Simulation summary

## Zr2Cu2Al3 (space group Cmcm)
DFT-r2SCAN results
spectral reflectance R(λ) at 450 nm: 47 %
spectral reflectance R(λ) at 550 nm: 48 %
spectral reflectance R(λ) at 633 nm: 53 %
spectral reflectance R(λ) at 650 nm: 55 %

## Sc2Pt9In (space group P4/mmm)
DFT-r2SCAN results
spectral reflectance R(λ) at 450 nm: 66 %
spectral reflectance R(λ) at 550 nm: 61 %
spectral reflectance R(λ) at 633 nm: 58 %
spectral reflectance R(λ) at 650 nm: 56 %